Compound  Symmetry  Theory  Result
ScCo<sub>4</sub>Zn  F-43m  HSE06  cell volume V (Z = 4) 332.1 Å³
NaScPBr<sub>7</sub>  P-1  r2SCAN+rVV10  cell volume V (20 atoms) 614.2 Å³
Mg2AlBiO6  R3  LDA  cell volume V (hexagonal axes) 317.3 Å³; number of atoms in the cell 30
Zn<sub>2</sub>Pb<sub>2</sub>AsP<sub>2</sub>Sb  P1  PET-MAD-S 1.6 (machine-learned potential)  cell volume V 212.5 Å³; number of formula units Z 1
Ni<sub>5</sub>B<sub>3</sub>  Amm2  r2SCAN  cell volume V (Z = 4) 273.3 Å³
Sc<sub>3</sub>CuAu  P2/m  PBEsol  cell volume V (10 atoms) 202.9 Å³; volume per atom 20.29 Å³
CdIn2GeSb2As2  Fmm2  PET-OMat-S+D3(BJ) (machine-learned potential)  cell volume V (32 atoms) 960.2 Å³; volume per atom 30.01 Å³
InSb-I  -  r2SCAN+rVV10  cell volume V 278.0 Å³; number of atoms in the cell 8